Calculated properties

Within DFT (r2SCAN), the (010) surface of BaSn2O3 (C2/c) (ending in 2 Sn over 2 O) is found to have a Δz of surface Sn (positive away from the slab center) of 0.19 angstrom.